Calculated properties

tetragonal NiRh₅Al₄ (space group #123) was studied in r²SCAN, where its unit-cell volume (Z = 1) equals 130.7 Å³. Within LDA, tetragonal Rh₄Be₃ (space group #139) is found to have a unit-cell volume (14 atoms) of 148.5 Å³. triclinic HfZr₆Zn₂ (space group #2) was studied in r²SCAN, where its unit cell volume equals 188.0 Å³, its number of formula units Z equals 1 and its volume per atom equals 20.89 Å³. cubic NiSiAs (space group #216) was studied in PET-OMat-S (machine-learned potential), where its unit cell volume (Z = 4) equals 183.5 Å³ and its volume per atom equals 15.29 Å³. monoclinic Ca₄PCl₅ (space group #12) was studied in r²SCAN, where its cell volume V (20 atoms) equals 550.0 Å³. orthorhombic AuPd₄In (space group #65) was studied in r²SCAN+rVV10, where its volume of the conventional unit cell (12 atoms) equals 189.9 Å³. Pb6SnSe7 (space group I4/mmm) was studied in GFN1-xTB (tight binding), where its unit cell volume equals 712.5 Å³ and its number of atoms in the cell equals 28. tetragonal ScHfRuCo (space group #99) was studied in GGA-PBEsol, where its unit cell volume equals 62.19 Å³ and its number of atoms in the cell equals 4. Within GGA-PBEsol, rhombohedral Li₈SnO₆ (space group #148) is found to have a cell volume V (hexagonal axes) of 393.9 Å³ and a number of atoms in the cell of 45. orthorhombic Sc₅GaGe₂ (space group #63) was studied in r²SCAN, where its unit cell volume (32 atoms) equals 653.4 Å³ and its volume per atom equals 20.42 Å³. tetragonal Ta₂V₃CN₄ (space group #139) was studied in PET-MAD-S 1.6 (machine-learned potential), where its unit-cell volume equals 192.3 Å³, its number of atoms in the cell equals 20 and its volume per atom equals 9.613 Å³. rhombohedral YThSbAs (space group #160) was studied in r²SCAN+rVV10, where its cell volume V (hexagonal axes, Z = 3) equals 337.4 Å³. Within r²SCAN+rVV10, tetragonal NaHg₂AlO₄ (space group #114) is found to have a volume of the conventional unit cell (Z = 2) of 225.6 Å³ and a volume per atom of 14.10 Å³. cubic Na₂O (space group #224) was studied in GGA-PBEsol, where its volume of the conventional unit cell equals 125.4 Å³, its number of atoms in the cell equals 6 and its volume per atom equals 20.91 Å³. Within PET-OMat-S (machine-learned potential), AlSb (space group F-43m) is found to have a unit cell volume of 241.8 Å³ and a number of atoms in the cell of 8. Within r²SCAN, tetragonal BaCuSF (space group #129) is found to have a volume of the unit cell of 151.9 Å³ and a number of formula units Z of 2. Within MACE-MPA-0 (machine-learned potential), monoclinic Ca₂YO₃ (space group #12) is found to have a conventional cell volume of 174.7 Å³ and a number of formula units Z of 2. Within r²SCAN+U, tetragonal TaVO₄ (space group #109) is found to have a cell volume of 266.4 Å³ and a number of formula units Z of 4. monoclinic La₁₅TcO₁₆Se₄S₈ (space group #6) was studied in r²SCAN, where its volume of the unit cell equals 897.2 Å³ and its number of atoms in the cell equals 44. Within RPBE, tetragonal Sr₂ZnSn₂OS₆ (space group #113) is found to have a unit cell volume (24 atoms) of 643.2 Å³. Within GGA-PBEsol, orthorhombic NbRuMo₄ (space group #35) is found to have a unit cell volume of 184.4 Å³, a number of atoms in the cell of 12 and a volume per atom of 15.37 Å³. Within GGA-PBEsol, monoclinic Ca₅NbO₆ (space group #12) is found to have a unit cell volume (24 atoms) of 305.5 Å³. orthorhombic AlInGa₄P₂As₄ (space group #21) was studied in HSEsol, where its cell volume V equals 535.3 Å³ and its number of atoms in the cell equals 24. tetragonal Cd₂GeSiAs₄ (space group #121) was studied in HSE, where its cell volume equals 395.6 Å³ and its number of formula units Z equals 2. Within GGA-PBEsol, Co3Ru3Ge2Si (space group P-62m) is found to have a cell volume (9 atoms) of 112.5 Å³. cubic Ba₂RuCl₆ (space group #225) was studied in GGA-PBE, where its unit cell volume (36 atoms) equals 908.6 Å³. tetragonal Ni₄CuGa₃ (space group #123) was studied in r²SCAN, where its unit cell volume (8 atoms) equals 93.12 Å³ and its volume per atom equals 11.64 Å³. Within PET-OMat-S (machine-learned potential), hexagonal Zr₄RuAlC₂ (space group #187) is found to have a volume of the unit cell of 132.6 Å³, a number of atoms in the cell of 8 and a volume per atom of 16.57 Å³. tetragonal GaP (space group #136) was studied in PBEsol+D3(BJ), where its unit cell volume equals 170.0 Å³ and its number of atoms in the cell equals 8. orthorhombic BaLa₄Sb₅ (space group #71) was studied in r²SCAN+rVV10, where its unit cell volume equals 725.6 Å³, its number of formula units Z equals 2 and its volume per atom equals 36.28 Å³. Within r²SCAN+rVV10, Sb4As2Te3 (space group P-1) is found to have a volume of the conventional unit cell (Z = 8) of 2191 Å³. trigonal CaGaGeH (space group #156) was studied in LDA, where its cell volume (Z = 1) equals 65.90 Å³.